compound; space group; functional; result
MnPtTaTi; F-43m, no. 216; MACE-MPA-0 (machine-learned potential); "unit cell volume 243.5 Å³; number of formula units Z 4"
TaWS4; Pmma; optPBE-vdW; "conventional cell volume 235.4 Å³; number of formula units Z 2"
Au4Ga2Y3; C2/m, no. 12; MACE-MPA-0 (machine-learned potential); volume of the unit cell (Z = 2) 388.2 Å³
FeBe3; P3m1; r²SCAN; "cell volume 101.9 Å³; number of atoms in the cell 12"
BrFTl; Pm, no. 6; r2SCAN+rVV10; "cell volume V 147.5 Å³; number of atoms in the cell 6"
LiO3P; R3m, no. 160; PBE+D3; "unit cell volume (hexagonal axes) 208.2 Å³; number of formula units Z 3"
F6MnTi; Fm-3m, no. 225; MACE-MPA-0 (machine-learned potential); cell volume (32 atoms) 522.7 Å³
SnGe2S3; I4/mmm; GGA-PBE; volume of the conventional unit cell (12 atoms) 261.9 Å³